Calculated properties

Sr2Cu3O5 (Cmmm)
functional: PBEsol
volume of the unit cell (20 atoms): 258.8 Å³

Zr5Si3N (P6_3/mcm)
functional: r2SCAN
cell volume V: 304.9 Å³
number of formula units Z: 2

SiSb (R3m)
functional: HSE06+D3(BJ)
unit-cell volume (hexagonal axes, 12 atoms): 313.0 Å³

Cs2TlLaCl6 (Fm-3m)
functional: RPBE
unit cell volume: 1664 Å³
number of formula units Z: 4

CaMgGe2 (P2_1/m)
functional: r2SCAN
unit cell volume: 183.9 Å³
number of formula units Z: 2

MgPdCuGe (F-43m)
functional: r2SCAN
unit cell volume: 234.2 Å³
number of atoms in the cell: 16

Sc3B5N8 (P3m1)
functional: r²SCAN+D3(BJ)
conventional cell volume: 160.5 Å³
number of atoms in the cell: 16

Ta5Se8 (Pmma)
functional: r²SCAN+rVV10
unit cell volume (Z = 2): 536.9 Å³

MgInGaSnN4 (Pm)
functional: PBEsol
unit cell volume (Z = 1): 108.9 Å³

WRu (P-6m2)
functional: MACE-MPA-0 (machine-learned potential)
cell volume: 30.28 Å³
number of atoms in the cell: 2
volume per atom: 15.14 Å³

RbInSe2 (I-42d)
functional: r²SCAN+rVV10
unit cell volume (Z = 4): 528.0 Å³

W3Mo5N8 (C2/m)
functional: PBE
remark: doubtful: the cells may differ in a second way, such as a distortion that only some of them made, so their differences needn't come from the stated change
cell volume (32 atoms): 323.4 Å³

Sc8RhPt2 (C2/m)
functional: r2SCAN
unit-cell volume: 452.1 Å³
number of formula units Z: 2

K2Hf3O6(O2) (C2/m)
functional: HSEsol
unit cell volume: 859.0 Å³
number of formula units Z: 4

Er7Os2Po2 (Imm2)
functional: r2SCAN
cell volume V (22 atoms): 588.1 Å³

CuClF2 (P-1)
functional: r²SCAN+rVV10
conventional cell volume: 129.8 Å³
number of atoms in the cell: 8

Tb2PtAl4Si2 (I4/mmm)
functional: r2SCAN
unit cell volume: 339.5 Å³
number of formula units Z: 2

Cs2InYBr6 (Fm-3m)
functional: r²SCAN+SOC
volume of the unit cell (40 atoms): 1660 Å³

NaPF6 (P-31c)
functional: r2SCAN
unit cell volume: 199.4 Å³
number of formula units Z: 2
volume per atom: 12.46 Å³

Y8Si5C (I-4)
functional: HSEsol
volume of the conventional unit cell (28 atoms): 633.1 Å³
volume per atom: 22.61 Å³

SrBiCuS3 (Cmcm)
functional: PBE+D3(BJ)
unit cell volume (Z = 4): 528.8 Å³

Ga4PAsSb2 (Pmm2)
functional: HSE06
cell volume V: 201.0 Å³
number of formula units Z: 1

CaLaNi2P2 (P-3m1)
functional: r2SCAN
volume of the unit cell (6 atoms): 110.5 Å³

BiTlSe2 (R-3m)
functional: PET-OMat-S (machine-learned potential)
unit cell volume (hexagonal axes, Z = 3): 368.6 Å³